We ran DFT (PBEsol) on Fe5SiB2 in I4/mcm and found that its current-weighted carrier mean free path ℓ (300 K) is 2.5 nm and its current polarization (j_maj − j_min)/(j_maj + j_min) is 23 %.
We ran DFT (PBEsol) on L12 MnNi3 and found that its current-weighted carrier mean free path ℓ (300 K) is 20 nm and its current polarization (j_maj − j_min)/(j_maj + j_min) is 62 %.